Calculated properties

Compound, Space group, Method, Remark, Result
CdPbO2, #99, rev-vdW-DF2, -, volume of the unit cell (Z = 1) 71.34 Å³
α-iron, -, MEAM (force field), -, cell volume (2 atoms) 23.48 Å³
AgCaScTe3, #63, r²SCAN+rVV10, -, cell volume (Z = 4) 660.0 Å³
CuInC2O6, #148, MACE-MPA-0 (machine-learned potential), -, volume of the unit cell (hexagonal axes) 331.6 Å³; number of formula units Z 3; volume per atom 11.05 Å³
Rb2LiVO4, Fddd, DFT (r2SCAN), -, volume of the unit cell (Z = 8) 1140 Å³
Mn4O5, #63, MACE-MPA-0 (machine-learned potential), not the ground state, unit cell volume (36 atoms) 398.5 Å³; volume per atom 11.07 Å³
Ba5Sb3, P63/mcm, DFT (r2SCAN), -, unit cell volume (16 atoms) 694.2 Å³; volume per atom 43.39 Å³
Hf2Ta2O9, #46, DFT (r2SCAN), -, volume of the unit cell (52 atoms) 539.8 Å³
copper germanide, #221, WC, -, unit cell volume (4 atoms) 48.94 Å³
ZnSbTe, #31, AM05, -, volume of the unit cell 154.2 Å³; number of formula units Z 2
CsRu2As2, #139, DFT (r2SCAN), -, unit cell volume 243.6 Å³; number of formula units Z 2
GaWO4F, #129, DFT (r2SCAN), -, cell volume V (Z = 2) 183.5 Å³
Nb3MoRu5Co3, #25, revTPSS, -, unit-cell volume 165.7 Å³; number of atoms in the cell 12
ScCrO3, Pnma, r²SCAN+rVV10, -, cell volume V 197.0 Å³; number of formula units Z 4
Y4RuCu3, #123, DFT (PBEsol), -, unit cell volume (Z = 1) 158.4 Å³
Fe3O5(OH), #36, r²SCAN+U, -, volume of the conventional unit cell (Z = 4) 446.8 Å³